Ba1 F8 O2 V2 in P-1, no. 2 / r²SCAN+rVV10 / energy above the convex hull: 0.0 meV atom⁻¹ / E_coh per atom: 5.22 eV atom⁻¹ / density: 4.14 g/cm³
lutetium digermanate (Lu2Ge2O7) in P-1, no. 2, vacant Lu site, Wyckoff position 2i (0.23, 0.45, 0.24), at the chemical potential limit that most favours the defect / r²SCAN with HSE06 band edges (remark: further charges may be stable) / E_form (E_F at midgap): 2.54 eV
Cl4 Mg1 Na2 in Pbam, no. 55 / HSE06 / theoretical E_g: 6.5 eV
BaPuO2(TeO3)2 in C2/m / r²SCAN+rVV10 / opposite-spin valence band edge below the VBM: 0.31 eV / opposite-spin conduction band edge above the CBM: 0.46 eV
Sc3Sb2Se in Immm / r²SCAN with the coupling to phonons / γ (r2SCAN): 6.20 mJ/(mol K²)
grattarolaite (Fe3O3(PO4)) / r²SCAN+U / formation energy from the elements: -2.0 eV atom⁻¹
Co1 F6 Li1 Ru1 in P-31c, no. 163 / HSE06 / largest absolute integrated magnetization in any Co atomic sphere: 2.65 μB / largest absolute integrated magnetization in any Ru atomic sphere: 0.69 μB
Ba1 In9 Mg3 in C2/m, no. 12 / r2SCAN / formation energy from the elements: -0.2 eV atom⁻¹
Ge2 La1 Nb1 Ru1 in I-4m2, no. 119 / r2SCAN / V_zz(Ge): -8.82 ×10²¹ V/m² / quadrupole asymmetry parameter for germanium: 0.99 / unsigned quadrupole coupling constant (QCC) of Ge: 41.8 MHz / position of the highest-frequency peak in the germanium NQR spectrum: 6.38 MHz
Mg2Zr2Ir3 in R-3m, 193Ir Mössbauer spectrum / r2SCAN / mean isomer shift δ with respect to metallic iridium: 1.23 mm/s
O1 Pb3 Zr5 in P63/mcm, no. 193 / r2SCAN / absorption cross section per unit volume of a small sphere in water from 400 to 700 nm: 13 μm²/μm³ / absorption cross section per unit volume of a small sphere in water from 700 to 1350 nm: 5.5 μm²/μm³
C15H12Cl4N4S4 in C2/c / r²SCAN+rVV10 / average partial charge on carbon by Bader partitioning: 0.14 e / average partial charge on hydrogen by Bader partitioning: 0.09 e / average partial charge on nitrogen by Bader partitioning: -1.35 e / average partial charge on sulfur by Bader partitioning: 1.00 e / average partial charge on chlorine by Bader partitioning: -0.43 e